[DFT (r2SCAN)] Y2InGe2 (P4/mbm, No. 127): ⟨q_Bader⟩(Y) = 1.59 e, ⟨q_Bader⟩(In) = -0.41 e, ⟨q_Bader⟩(Ge) = -1.38 e
[r2SCAN+rVV10] AlB2-type YSi2(11-20) on TaSi2(0001): work of separation (WoS) = 2.80 J m-2, shortest interatomic distance across the interface = 2.56 Å, ΔΦ (YSi2 relative to TaSi2) = -0.442 eV
[r2SCAN+U] Np(PO4)Cl (C2/m, No. 12): average volume per atom = 15.1 Å³/atom
[HSE06 + SOC] PbZr3O8 (I-42m, No. 121), holes: peak thermoelectric power factor per relaxation time at 300 K = 11 ×10¹⁰ W/(m K² s), peak thermoelectric power factor per relaxation time at 600 K = 32 ×10¹⁰ W/(m K² s), peak thermoelectric power factor per relaxation time at 900 K = 45 ×10¹⁰ W/(m K² s)